First-principles data

MnCoCs2Se4 (space group #15) was studied in r²SCAN+rVV10, where its crystal binding energy relative to isolated atoms equals 3.55 eV per atom and its crystal density equals 4.76 g/cm3.
Within r2SCAN meta-GGA, the Sn3NiPd2La3(10-10) surface (space group #189) (6.6 Å thick layer) is found to have a theoretical electronic band gap of 0.00 eV.
Within r2SCAN meta-GGA, CaRh2Al10 (space group Cmcm) is found to have an average volume of calcium atoms by Bader partitioning of 13.3 Å3, an average volume of rhodium atoms by Bader partitioning of 34.9 Å3 and an average volume of aluminum atoms by Bader partitioning of 12.7 Å3.
Within r2SCAN meta-GGA, MoCu2B4 (space group Immm) (+1.5% uniaxial strain along [010]) is found to have an atomic volume of 9.0 Å³ per atom.
Zr2Zn3Al3 (space group Pmmm) (-0.75% biaxial strain in the (100) plane) was studied in DFT (PBEsol), where its average DOS within approximately ±0.2 eV of the Fermi level equals 0.296 states/eV per atom, its E(ε) − E(0) equals 1.469 meV atom⁻¹ and its average of the two in-plane principal stresses (tension taken as positive) equals -1.793 GPa.
Within r2SCAN meta-GGA, MoTmO4F (space group #14) is found to have a bulk-to-shear modulus ratio of 2.23, a longitudinal sound velocity of 5.09 km s⁻¹, a S-wave velocity VS of 2.70 km s⁻¹, an average sound velocity of 3.02 km s⁻¹, a Debye temp. of 378 K and a minimum lattice thermal conductivity of 1.0 W/(m·K).
Within DFT (PBEsol), Ba2CaNbO6 (space group C2/m) (-3% uniaxial strain along [100]) is found to have an atomic volume of 14.8 Å³ per atom.
Pt2ZrSr (space group #123) was studied in r2SCAN meta-GGA, where its modulus of rigidity (G) equals 38.4 GPa, its Young's modulus of elasticity equals 102 GPa, its negative ratio of transverse to axial strain equals 0.32, its crystal density equals 10.8 g/cm3, its bulk modulus under hydrostatic loading equals 96.0 GPa and its universal anisotropy equals 0.29.
IrRhLu2 (space group #225) was studied in r2SCAN meta-GGA, where its Lu 5d partial density of states at the Fermi level per eV per Lu atom equals 0.16, its Lu 4f partial density of states at the Fermi level per eV per Lu atom equals 0.001, its Rh 4d partial density of states at the Fermi level per eV per Rh atom equals 0.46 and its Ir 5d partial density of states at the Fermi level per eV per Ir atom equals 0.20.
The point defect La_W in low-temperature WLa2O6 (Wyckoff position 4a (0.04, 0.38, 0.13)) was studied in HSE06 hybrid DFT (remark: further charges may be stable), where its (3+/+) thermodynamic transition level above the valence band edge equals 1.41 eV, its (3+/+) thermodynamic transition level below the conduction band edge equals 3.34 eV, its (+/-) thermodynamic transition level above the valence band edge equals 1.69 eV, its (+/-) thermodynamic transition level below the conduction band edge equals 3.06 eV, its (-/3-) thermodynamic transition level above the valence band edge equals 1.96 eV and its (-/3-) thermodynamic transition level below the conduction band edge equals 2.79 eV.
RbTbS2 (space group R-3m) (at 300 K) was studied in r²SCAN+rVV10, where its phonon thermal conductivity along the a axis equals 5.3 W/(m·K), its phonon thermal conductivity along b equals 5.3 W/(m·K) and its κL,c equals 3.0 W/(m·K).
Hf5C4N (space group #12) was studied in r2SCAN meta-GGA, where its atomic volume equals 12.3 Å³ per atom.
ZnNi2Mn (space group #225) was studied in r2SCAN meta-GGA, where its shortest Mn–Ni distance equals 2.49 Å and its shortest Ni–Zn distance equals 2.49 Å.
Within r2SCAN meta-GGA, Mg8Ag2Ga (space group Immm) is found to have a reflectivity at 450 nm of 79 %, a reflectivity at 550 nm of 78 %, a reflectivity at 633 nm of 75 % and a reflectivity at 650 nm of 74 %.
Within GW (G0W0@r²SCAN), SrTeO4 (space group Pbcn) is found to have a theoretical Eg^dir of 5.37 eV, a quasiparticle weight at the valence band maximum of 0.77, a Z(CBM) of 0.83, a theoretical Eg (with SOC) of 5.36 eV and a theoretical direct gap Eg,dir with spin-orbit coupling included of 5.38 eV.
Within r²SCAN, with independent particles, Ir3Pu4Li (space group #140) is found to have an optical constant k of the film at 193 nm of 2.26 and a n (film, λ = 193 nm) of 1.16.